{"compound": "Rb₂Cu₂VTe₄", "space_group": "C222, no. 21", "method": "r2SCAN+rVV10", "energy above the ground-state hull [meV/atom]": 0.0, "cohesion energy [eV atom⁻¹]": 3.43, "Fermi-level density of states [per eV per atom]": 0.28, "γ_bare [mJ/(mol K²)]": 6.03, "ρ_calc [g/cm3]": 5.32, "formation energy per atom including spin-orbit coupling [eV atom⁻¹]": -0.655}
{"compound": "La₆CoPt₂Br₃", "space_group": "C2/m, no. 12", "method": "r2SCAN+rVV10", "energy above the ground-state hull [meV/atom]": 1, "cohesion energy [eV atom⁻¹]": 5.20, "Fermi-level density of states [per eV per atom]": 0.68, "γ_bare [mJ/(mol K²)]": 19.3, "ρ_calc [g/cm3]": 7.14, "formation energy per atom including spin-orbit coupling [eV atom⁻¹]": -1.265}
{"compound": "Tl2CS3", "space_group": "C2/c", "method": "r2SCAN+rVV10", "entropy of lattice vibrations at 50 K [J/(mol K)]": 61.2, "entropy of lattice vibrations at 100 K [J/(mol K)]": 117.0, "entropy of lattice vibrations at 200 K [J/(mol K)]": 189.6, "entropy of lattice vibrations at 298 K [J/(mol K)]": 237.6, "entropy of lattice vibrations at 600 K [J/(mol K)]": 331.8, "entropy of lattice vibrations at 1000 K [J/(mol K)]": 405.6}
{"compound": "Ga3OCl5", "space_group": "P-1", "method": "r2SCAN+rVV10, harmonic, at constant volume", "lattice specific heat at 298 K in the harmonic approximation (r2SCAN) [J/(mol K)]": 200.7}
{"compound": "CoIr", "space_group": "P6̄m2, no. 187", "method": "r2SCAN meta-GGA", "energy above the ground-state hull [meV/atom]": 11, "cohesion energy [eV atom⁻¹]": 5.91, "Fermi-level density of states [per eV per atom]": 0.72, "γ_bare [mJ/(mol K²)]": 3.40, "ρ_calc [g/cm3]": 16.17, "formation energy per atom including spin-orbit coupling [eV atom⁻¹]": 0.001}
{"compound": "Hf₃VN₄", "space_group": "P6̄m2, no. 187", "system": "at the lattice parameters of Hf₃NbN₄", "method": "PBEsol+DMFT", "Sommerfeld constant [mJ/(mol K²)]": 18.576}
{"compound": "Sc₂HfZnN", "space_group": "P4/mmm, no. 123", "method": "r2SCAN meta-GGA", "energy above the ground-state hull [meV/atom]": 49, "cohesion energy [eV atom⁻¹]": 5.15, "Fermi-level density of states [per eV per atom]": 0.37, "γ_bare [mJ/(mol K²)]": 4.30, "ρ_calc [g/cm3]": 6.93, "formation energy per atom including spin-orbit coupling [eV atom⁻¹]": -1.017}
{"compound": "FeCo2Rh", "space_group": "Pmm2", "method": "PBEsol+DMFT", "remark": "not the ground state", "Sommerfeld constant [mJ/(mol K²)]": 45.48}
{"compound": "CaYMn₂O₆", "space_group": "Pmn2₁, no. 31", "method": "r2SCAN+U", "energy above the ground-state hull [meV/atom]": 0.0, "Fermi-level density of states [per eV per atom]": 0.15, "γ_bare [mJ/(mol K²)]": 3.4, "ρ_calc [g/cm3]": 5.15}
{"compound": "β-Be₃N₂", "observed": "Be3N2 (Ia-3): linear thermal expansion coefficient 2.5 10⁻⁶/K; Be3N2 (α, Mn2O3 type, Ia-3): heat capacity 67.2 J/(mol K)", "method": "DFT (PBEsol)", "lowest q = 0 optical phonon frequency ν_opt (minus sign if imaginary) [cm-1]": 239.8, "α_V/3 (300 K) [ppm/K]": 4.354, "linear thermal expansion coefficient perpendicular to the c axis at 300 K [ppm/K]": 7.474, "α_c at 300 K [ppm/K]": -1.885, "Grüneisen coefficient at a temperature of 300 K": 0.871, "isobaric heat capacity at 300 K [J/(mol K)]": 66.50}
{"compound": "YFe₄Zn", "space_group": "F4̄3m, no. 216", "method": "r2SCAN meta-GGA", "energy above the ground-state hull [meV/atom]": 184, "cohesion energy [eV atom⁻¹]": 3.99, "Fermi-level density of states [per eV per atom]": 0.52, "γ_bare [mJ/(mol K²)]": 7.32, "ρ_calc [g/cm3]": 7.02}
{"compound": "Hf₅MoRu₄", "space_group": "P4/mmm, no. 123", "method": "r2SCAN meta-GGA", "energy above the ground-state hull [meV/atom]": 28, "cohesion energy [eV atom⁻¹]": 6.95, "Fermi-level density of states [per eV per atom]": 0.42, "γ_bare [mJ/(mol K²)]": 9.9, "ρ_calc [g/cm3]": 13.51, "formation energy per atom including spin-orbit coupling [eV atom⁻¹]": -0.697}